Simulation summary

When sodium lithium sulfide (NaLiS) in #189 is calculated with r2SCAN, the conventional cell volume is 154.5 Å³ and the number of formula units Z is 3.